DFT results

Heusler ScPd₂In by PBEsol => unit cell volume 272.5 Å³, number of formula units Z 4
RbSc3O5 (space group P-6m2) by HSE06 => unit cell volume 121.0 Å³, number of atoms in the cell 9
orthorhombic CaMg (space group Imma, no. 74) by PBE => unit cell volume 510.6 Å³, number of atoms in the cell 16
tetragonal KTlTe₂ (space group I4/mcm, no. 140) by r2SCAN => unit cell volume (16 atoms) 571.8 Å³
orthorhombic Mo₄CdGeC₂ (space group Amm2, no. 38) by PET-MAD-S 1.6 (machine-learned potential) => cell volume (Z = 2) 224.0 Å³
YAgCuSn (space group F-43m) by rSCAN => unit cell volume 314.3 Å³, number of formula units Z 4, volume per atom 19.64 Å³
triclinic Ba₇CaCd₂ (space group P1, no. 1) by MACE-MPA-0 (machine-learned potential) => unit-cell volume 512.0 Å³, number of formula units Z 1
tetragonal Be₂AlNbN₄ (space group I-4, no. 82) by r2SCAN => cell volume V 157.4 Å³, number of atoms in the cell 16